{"formula": "Ti8GaSi2", "sg": "C2/m", "xc": "r²SCAN", "energy above hull [meV/atom]": 74, "cohesive energy [eV/atom]": 4.95, "states at Fermi level [per eV per atom]": 0.60, "unenhanced Sommerfeld coefficient [mJ/(mol K²)]": 15.4, "density [g/cm³]": 4.77}
{"formula": "tetragonal YRhInAl4", "sg": "P4/mmm", "xc": "r²SCAN", "energy above hull [meV/atom]": 51, "cohesive energy [eV/atom]": 4.41, "states at Fermi level [per eV per atom]": 0.25, "unenhanced Sommerfeld coefficient [mJ/(mol K²)]": 4.13, "density [g/cm³]": 5.22}
{"formula": "Mg5Ga2Sn", "sg": "I4/mcm", "xc": "r²SCAN", "energy above hull [meV/atom]": 60, "cohesive energy [eV/atom]": 2.33, "states at Fermi level [per eV per atom]": 0.37, "unenhanced Sommerfeld coefficient [mJ/(mol K²)]": 7.04, "density [g/cm³]": 3.68, "formation energy with spin-orbit coupling [eV/atom]": -0.139}
{"formula": "ScNi6Ge6", "sg": "P6/mmm", "xc": "r²SCAN", "energy above hull [meV/atom]": 41, "cohesive energy [eV/atom]": 4.61, "states at Fermi level [per eV per atom]": 0.30, "unenhanced Sommerfeld coefficient [mJ/(mol K²)]": 9.2, "density [g/cm³]": 8.04, "experiment": "density = 7.72 g/cm³"}
{"formula": "NiPdAl", "sg": "P4/nmm", "xc": "r²SCAN", "energy above hull [meV/atom]": 92, "cohesive energy [eV/atom]": 4.69, "states at Fermi level [per eV per atom]": 0.46, "unenhanced Sommerfeld coefficient [mJ/(mol K²)]": 3.24, "density [g/cm³]": 8.07}
{"formula": "monoclinic Ba4Zn2Al3", "sg": "C2/m", "xc": "r²SCAN", "energy above hull [meV/atom]": 50, "cohesive energy [eV/atom]": 2.64, "states at Fermi level [per eV per atom]": 0.76, "unenhanced Sommerfeld coefficient [mJ/(mol K²)]": 16.02, "density [g/cm³]": 4.34}
{"formula": "orthorhombic V2Co3Al", "sg": "Cmmm", "xc": "r²SCAN", "energy above hull [meV/atom]": 55, "cohesive energy [eV/atom]": 4.81, "states at Fermi level [per eV per atom]": 0.46, "unenhanced Sommerfeld coefficient [mJ/(mol K²)]": 6.54, "density [g/cm³]": 7.14}
{"formula": "monoclinic violet tungsten oxide (W18O49)", "xc": "r2SCAN+U", "energy above hull [meV/atom]": 8, "states at Fermi level [per eV per atom]": 0.09, "unenhanced Sommerfeld coefficient [mJ/(mol K²)]": 14.7, "density [g/cm³]": 7.66, "states at Fermi level with spin-orbit coupling [per eV per atom]": 0.10, "experiment": "density = 7.78 g/cm³ (monoclinic, X-ray density)"}
{"formula": "cubic Ra2PtCmO6", "sg": "Fm-3m", "xc": "r²SCAN", "energy above hull [meV/atom]": 0.0, "cohesive energy [eV/atom]": 5.30, "states at Fermi level [per eV per atom]": 1.00, "unenhanced Sommerfeld coefficient [×10⁻⁴ k_B/K per atom]": 2.83, "density [g/cm³]": 10.59, "net moment [μB per formula unit]": 6}
{"formula": "monoclinic MgAgInSn", "sg": "Cm", "xc": "r²SCAN", "energy above hull [meV/atom]": 92, "cohesive energy [eV/atom]": 2.60, "states at Fermi level [per eV per atom]": 0.31, "unenhanced Sommerfeld coefficient [mJ/(mol K²)]": 2.96, "density [g/cm³]": 6.31, "formation energy with spin-orbit coupling [eV/atom]": -0.044}
{"formula": "monoclinic Rb2K3WO6", "sg": "C2/m", "xc": "r²SCAN", "energy above hull [meV/atom]": 111, "cohesive energy [eV/atom]": 4.26, "states at Fermi level [per eV per atom]": 0.76, "unenhanced Sommerfeld coefficient [mJ/(mol K²)]": 21.4, "density [g/cm³]": 4.31, "formation energy with spin-orbit coupling [eV/atom]": -1.835}
{"formula": "monoclinic Rh3Ir7", "sg": "C2/m", "xc": "r²SCAN", "energy above hull [meV/atom]": 10, "cohesive energy [eV/atom]": 6.63, "states at Fermi level [per eV per atom]": 0.96, "unenhanced Sommerfeld coefficient [mJ/(mol K²)]": 22.7, "density [g/cm³]": 19.55, "formation energy with spin-orbit coupling [eV/atom]": -0.029}
{"formula": "trigonal AgNiNpO6", "sg": "P-31c", "xc": "r2SCAN+U", "energy above hull [meV/atom]": 168, "states at Fermi level [per eV per atom]": 0.25, "unenhanced Sommerfeld coefficient [mJ/(mol K²)]": 5.31, "density [g/cm³]": 7.56, "states at Fermi level with spin-orbit coupling [per eV per atom]": 0.31}
{"formula": "quadruple perovskite CeCu3Cr4O12", "xc": "r2SCAN+U", "energy above hull [meV/atom]": 1, "states at Fermi level [per eV per atom]": 0.12, "unenhanced Sommerfeld coefficient [mJ/(mol K²)]": 5.6, "density [g/cm³]": 6.23}
{"formula": "tetragonal Y2NiRh", "sg": "P4/mmm", "xc": "r²SCAN", "energy above hull [meV/atom]": 38, "cohesive energy [eV/atom]": 5.17, "states at Fermi level [per eV per atom]": 0.56, "unenhanced Sommerfeld coefficient [mJ/(mol K²)]": 5.28, "density [g/cm³]": 7.19}
{"formula": "monoclinic Nb2WMo8", "sg": "C2/m", "xc": "r²SCAN", "energy above hull [meV/atom]": 16, "cohesive energy [eV/atom]": 6.05, "states at Fermi level [per eV per atom]": 0.48, "unenhanced Sommerfeld coefficient [mJ/(mol K²)]": 12.4, "density [g/cm³]": 10.71, "formation energy with spin-orbit coupling [eV/atom]": -0.055}